Crystal & Space group & Case & Theory & Result \\
\hline
BiSnSbO6 & P-31c & Sn_Sb center & r2SCAN with HSE06 band edges & (-/0) acceptor level below the conduction band 3.39 eV \\
wolframite-type ScTaO4 & - & O_i center & r2SCAN with HSE06 band edges & (2+/3+) triple donor level below the conduction band 5.26 eV; (+/2+) double donor level above the valence band 0.79 eV; (+/2+) double donor level below the conduction band 5.01 eV; (0/+) donor level above the valence band 1.13 eV; (0/+) donor level below the conduction band 4.68 eV \\